Calculated properties

crystal & space group & case & method & remark & work function [eV] \\
\hline
GePd5PtSi2 & Amm2 & (010)-oriented surface, film 5.6 angstroms in thickness & HSE12s & doubtful: the k-mesh, or the interpolation on it, may be too coarse & 4.6 \\
Nb5P4Pd4 & I4/m & (110)-oriented surface & r²SCAN & - & 4.1 \\
GaInSc4Zn2 & R-3m & (0001)-oriented surface, a half-occupied layer of Zn termination above Sc & r²SCAN & - & 3.7 \\
CoPd5Si3 & Amm2 & (010) surface & r²SCAN & - & 4.7 \\
Ga5Mn2 & P4/mbm & (100)-oriented surface, a half-occupied layer of Ga termination above Ga and Mn & r²SCAN & - & 4.4 \\
N2TiZr2 & C2/m & (101)-oriented surface & r²SCAN & - & 2.6 \\
NiPY & P6_3/mmc & (0001)-oriented surface, NiP termination above Y & r²SCAN & - & 5.1 \\
La3FeAl3Ge2 & P-62m & (11-20) surface, ending in Al over 2 La & r²SCAN & - & 2.3 \\
CoSiTi & Pnma & (100)-oriented surface, Ti termination above Ti & r²SCAN & - & 3.5 \\
D03 Fe3Ge & - & (111)-oriented surface, a half-occupied layer of Fe termination above Ge & r²SCAN & - & 4.3 \\
GeSbV6 & Pm-3 & (100)-oriented surface, a half-occupied layer of V termination above V2Sb & r²SCAN & - & 3.9 \\
GaGeMn2 & I4/mmm & (100)-oriented surface & r²SCAN & - & 4.3 \\
IrMnZr & Imma & (101)-oriented surface, a half-occupied layer of Mn termination above Zr & r²SCAN & - & 3.5 \\
AlPd4Sc5 & P4/mmm & (110)-oriented surface, film 7.0 angstroms in thickness & r²SCAN & - & 3.7 \\
FeO7RhSr3 & I4mm & (103)-oriented surface, FeO termination above Sr & r²SCAN & - & 4.5 \\
Cr4Ni & Fmmm & (010)-oriented surface, film 7.7 angstroms in thickness & vdW-DF2 & - & 5.0 \\
Ti2PSe2 & - & sheet, two layers, parallel, Se over Ti & rVV10 & - & 5.5 \\
NOTi2 & P4/mmm & (110)-oriented surface & r²SCAN & - & 2.5 \\
parkerite-type Bi2Ni3S2 & - & (110)-oriented surface, S termination above 2 Ni & r²SCAN & - & 5.3 \\
P4Ru6Sc & P-6m2 & (20-21)-oriented surface, P termination above Ru & r²SCAN & - & 4.5 \\
NiTe4Ti2 & C2/m & (103)-oriented surface & r²SCAN & - & 4.7 \\
Zr2NiPdCu2In2 & P-4m2 & (100) surface, ending in ZrPdCuIn over ZrNiCuIn & r²SCAN & - & 4.2 \\
PtTe6V2 & C2/m & two-dimensional structure, 2L & rVV10 & - & 4.9 \\
RhPt & R-3m & (10-11) surface, 7.0 Å film & HSE & - & 5.3 \\
CdLuTl5Zr & Pmmm & (010)-oriented surface & r²SCAN & - & 3.6 \\
KPb3Te4 & Cmmm & (241)-oriented surface & r2SCAN+rVV10 & - & 4.5 \\
CuPt4 & R-3m & (10-11)-oriented surface, film 7.1 angstroms in thickness & GGA-PBEsol & - & 5.6 \\
Ga2HfPt4Y & P-6m2 & (11-20)-oriented surface, film 10.7 angstroms in thickness & r²SCAN & - & 4.3 \\
Ca3Zn8 & Immm & (001)-oriented surface, Zn termination above Zn and Ca & r²SCAN & - & 3.8 \\